Computed values

r²SCAN+rVV10 gives Rb2TiSb2 in Ibam a hole mass (along c) of 0.15 m_e, a hole mass (along b) of 2.1 m_e and a hole mass (along a) of 9.2 m_e. r2SCAN gives La2YO3 in P-3m1 an absorption of a small sphere in water (400 to 700 nm) of 60 μm²/μm³ and an absorption of a small sphere in water (700 to 1350 nm) of 4.9 μm²/μm³.